formula, symmetry, method, result
NbRu3, P63/mmc, r²SCAN+SOC, unit cell volume 116.2 Å³; number of atoms in the cell 8
KBaTa2O6, P4/mmm, r²SCAN, volume of the unit cell (Z = 1) 132.2 Å³
Ba2SeTe, P4/mmm, PET-OMat-S (machine-learned potential), unit-cell volume 164.5 Å³; number of formula units Z 1
LiSmO2, C2/m, r²SCAN, cell volume V (Z = 4) 190.1 Å³; volume per atom 11.88 Å³